First-principles data

Compound  Space group  Case  Method  Result
ZnIn2Te4  I-4  temperature: 300, bands: hse06, carriers: electrons, doping: 19  phonons at Γ and the response to a field (r2SCAN+rVV10)  static permittivity entered in the AMSET transport calculation 11.7; effective polar optical phonon energy 20 meV
CuRuCeP₂  #129  -  DFT-r2SCAN  heat of formation -0.97 eV atom⁻¹